DFT (r2SCAN) gives FeLiCs2O4 (space group #119) a crystallographic density Dx of 4.55 g/cm3, an energy relative to the most stable decomposition products of 65 meV atom⁻¹ and a cohesive energy of 4.00 eV/atom.

r²SCAN+D3(BJ) gives CaBe2As2 (space group P-3m1) a hole conductivity effective mass (directional harmonic mean) of 0.230 m_e.